First-principles data

lithium europium aluminum hydride (LiEuAlH₆) [F4̄3m, no. 216] / r2SCAN / total magnetic moment 7.00 μB per formula unit